Computed values

Q: What does AMSET without the carriers' screening of phonons (r²SCAN's bands fitted to HSE06's, with spin-orbit coupling) give for spinel HgIn<sub>2</sub>S<sub>4</sub>?
A: The mobility of electrons at 900 K by AMSET is 80 cm²/(V s), the peak power factor with electrons at 900 K by AMSET is 3.8 μW/(cm K²), the Seebeck coefficient with 10¹⁹ electrons per cm³ at 900 K by AMSET is -177 μV/K, the peak figure of merit with electrons at 900 K for an assumed lattice is 0.27, the mobility of electrons at 900 K by AMSET along the second-best axis is 80 cm²/(V s) and the rate at which polar phonons scatter electrons in the pure crystal at 900 K is 161.9 per ps.